First-principles data

GGA-PBEsol gives tetragonal LiPtPd2 (P4/mmm) a cell volume V of 55.69 Å³ and a number of atoms in the cell of 4.